Simulation summary

At the r²SCAN with independent particles and HSE06's gap, where absorption reaches 1 per μm level, tungsten disulfide (WS2) (P6_3/mmc, hexagonal) (remark: by direct transitions alone, 1.11 eV above the indirect gap) shows an absorption onset (α = 1 μm⁻¹) of 2.40 eV. According to r²SCAN with independent particles and HSE06's gap, where absorption reaches 1 per μm, Cu3Ga3SiSe8 (P-4, tetragonal) has an absorption onset (α = 1 μm⁻¹) of 2.02 eV. At the r²SCAN with independent particles and HSE06's gap, where absorption reaches 1 per μm level, chalcopyrite silver gallium selenide (I-42d, tetragonal) shows an absorption onset (α = 1 μm⁻¹) of 1.53 eV. According to r²SCAN with independent particles and HSE06's gap, where absorption reaches 1 per μm, orthorhombic lanthanum gallate (remark: by direct transitions alone, 0.16 eV above the indirect gap) has an absorption onset (α = 1 μm⁻¹) of 5.61 eV.